r2SCAN predicts that PdNi<sub>8</sub>Mo<sub>2</sub> in C2/m has a volume of 11.8 Å³/atom. HSE06 + SOC gives hole transport in AlGaSrS<sub>4</sub> in P4/nbm a highest power factor over relaxation time (300 K) of 21 ×10¹⁰ W/(m K² s), a highest power factor over relaxation time (600 K) of 38 ×10¹⁰ W/(m K² s) and a highest power factor over relaxation time (900 K) of 51 ×10¹⁰ W/(m K² s). PET-OMat-S (machine-learned potential) gives Co substituting for Al (next to 8 Al and 4 Ti) in Al<sub>2</sub>Ti in I4<sub>1</sub>/amd (1 of 16 replaced) a substitution energy of 0.34 eV. r2SCAN + SOC predicts that hole transport in AlCu<sub>4</sub> in P2<sub>1</sub>3 (remark: The undoped crystal's own electrons and holes change the coefficient by 10 μV/K or more up to 10²¹ per cm³ at 300 K, up to 10²¹ at 600 K and up to 10²¹ at 900 K, and the second set's often at heavier doping and lower temperature too. Those values hang on the overlap, and on giving electrons and holes the same relaxation time. r2SCAN can close a real gap. HSE06 gives these bands no gap) has a Seebeck coefficient at 300 K (doping 1e+18 per cm³) of 4 μV/K, a Seebeck coefficient at 300 K (doping 1e+19 per cm³) of 4 μV/K, a Seebeck coefficient at 300 K (doping 1e+20 per cm³) of 4 μV/K and a Seebeck coefficient at 300 K (doping 1e+21 per cm³) of 5 μV/K. r2SCAN gives Ta2Ni3Si in P63/mmc a Curie temperature of 439 K, a mean field temperature of 578 K, a Curie Weiss temperature of 574 K and a magnon bandwidth of 754 meV. r2SCAN gives CuPd<sub>3</sub>Ti in Cmcm an elastic constant (C11) of 242 GPa, an elastic constant (C12) of 147 GPa, an elastic constant (C13) of 153 GPa, an elastic constant (C22) of 245 GPa, an elastic constant (C23) of 152 GPa and an elastic constant (C33) of 240 GPa. r2SCAN predicts that the (001) surface of Sr3Ga2P4 in C2/c (ending in half a plane of Sr over GaP, from the bulk band edges) has a surface ionization energy of 3.55 eV. r2SCAN gives ZrHfN in P3m1 a redness a* less yellowness b* of -3.7. r2SCAN+rVV10 predicts that K2Ta3Cl9 in C2/m has a nearest neighbours (Ta–Cl) of 2.46 Å and a nearest neighbours (K–Cl) of 2.99 Å. PET-OMat-S (machine-learned potential) gives Co<sub>3</sub>Cr<sub>2</sub> in I4/mmm (under 5 GPa) a volume of 10.5 Å³/atom. r2SCAN + SOC predicts that Ba<sub>4</sub>O<sub>3</sub> in P-43m (remark: The undoped crystal's own electrons and holes change the coefficient by 10 μV/K or more up to 10¹⁸ per cm³ at 300 K, up to 10¹⁹ at 600 K and up to 10²⁰ at 900 K, and the second set's often at heavier doping and lower temperature too. Those values, of which some even have their sign reversed, hang on the gap, and on giving electrons and holes the same relaxation time. r2SCAN usually makes a gap too narrow. HSE06 gives these bands a gap of 0.46 eV) has a undoped Seebeck coefficient (300 K) of -152 μV/K, a undoped Seebeck coefficient (600 K) of -67 μV/K and a undoped Seebeck coefficient (900 K) of -26 μV/K. r2SCAN predicts that Sc6Mg2CN in Fm-3m has a unscreened plasma energy of free electrons of 2.15 eV, a lowest plasmon of 13.04 eV, a sunlight absorbed by an opaque piece of 55 %, a daylight through a 10 nm film of 28 % and a mean interband ε2 from 800 to 2500 nm of 15. r2SCAN gives BeAcH<sub>5</sub> in R-3c an energy above hull of 0.0 meV/atom, a cohesive energy of 3.20 eV/atom, a density of 5.81 g/cm³ and a formation energy with spin-orbit coupling of -0.478 eV/atom. LDA predicts that Al<sub>2</sub>GaAs<sub>3</sub> in P3m1 has a computed band gap of 1.12 eV. r2SCAN+rVV10 gives MnTb<sub>7</sub>I<sub>12</sub> in R-3 a mean phonon frequency (Tb) of 99 cm-1, a mean phonon frequency (Mn) of 201 cm-1 and a mean phonon frequency (I) of 79 cm-1. r2SCAN predicts that La<sub>8</sub>Ge<sub>5</sub>Se in I-4 has a shear modulus of 27.0 GPa, a Young's modulus of 69.4 GPa, a Poisson ratio of 0.29, a density of 6.31 g/cm³, a hydrostatic bulk modulus of 53.9 GPa and a universal anisotropy index of 0.11.